Simulation summary

Y$_2$IrO$_6$ in P2$_1$/c; r2SCAN meta-GGA; shear modulus 39.8 GPa; Young's modulus 99.9 GPa; Poisson ratio 0.25; density 6.60 g/cm³; hydrostatic bulk modulus 45.7 GPa; universal anisotropy index 3.5
TiSiC$_2$ in R3m; r2SCAN meta-GGA; lattice constant a 3.184 Å; lattice constant c 16.03 Å; density 3.540 g/cm³; mean distance to the nearest neighbour 1.930 Å
C-type lanthanum(III) oxide, Zr incorporated on the La sublattice ($\mathrm{Zr_{La}}$), Wyck. 8a, frac. coords. 0 0 0; r2SCAN with HSE06 band edges; transition level above valence band (+1/0) 4.37 eV; transition level below conduction band (+1/0) 0.55 eV
aluminum oxide hydroxide (AlO(OH)) in Pmn2$_1$; HSE06 hybrid DFT; theoretical least direct gap 7.86 eV